First-principles data

According to r2SCAN, In₁₁Mg₃ [No. 71] has a mean Bader atomic volume of magnesium of 9.9 Å^3 and a mean Bader atomic volume of indium of 30.2 Å^3.

According to r2SCAN+rVV10 with HSE06 band edges, a Se antisite on the Si site (Se_Si) in AlAgSiSe₄ [No. 82] (at the chemical potential limit most favorable to the defect) (remark: further charges may be stable) has an E_form (EF at midgap) of 1.58 eV.